Computed values

r²SCAN run on orthorhombic F7PdScZn [C2221] finished: average volume per atom = 13.1 A^3/atom